Computed values

| crystal | space group | method | result | measured |
|---|---|---|---|---|
| K2Nd2PaSe6 | C2/m | r²SCAN+rVV10 | mean Bader basin volume (K) 22.3 Å³; mean Bader basin volume (Nd) 20.1 Å³; mean Bader basin volume (Pa) 21.4 Å³; mean Bader basin volume (Se) 40.9 Å³ | - |
| infinite-layer SrCuO2 | - | DFT-r2SCAN | energy above hull 9 meV/atom; cohesive energy 4.77 eV/atom; density 5.78 g/cm³ | SrCuO2 (Cmcm): density = 5.32 g/cm³ (single crystal, X-ray density) |